Calculated properties

crystal  symmetry  theory  K0 [GPa]
tetragonal PbBeN₂  I4̄2d  DFT-LDA  153
orthorhombic CrTaB  Pnma  r2SCAN meta-GGA  292
rhombohedral SnHfNi₂O₆  R3  r2SCAN+U  196
Cd3BeS2Se2  R3m  GGA-PBEsol  60
rhombohedral CaGa₃B₄O₁₂  R32  r2SCAN meta-GGA  174
monoclinic Ni₆PdCo₂  C2/m  MACE-MPA-0 (machine-learned potential)  208
trigonal MoK₃O₅  P3̄m1  r2SCAN+U  27
cubic PdNi₅Se₈  F4̄3m  r2SCAN meta-GGA  92